tetragonal Al<sub>2</sub>ZnPd<sub>5</sub> (I4/mmm)
functional: r2SCAN
average QTAIM atomic volume of Pd: 18.3 Å3
average QTAIM atomic volume of Zn: 12.1 Å3
average QTAIM atomic volume of Al: 5.5 Å3

orthorhombic Ir<sub>3</sub>Mn (Cmmm)
functional: r2SCAN
average QTAIM atomic volume of Mn: 9.4 Å3
average QTAIM atomic volume of Ir: 15.5 Å3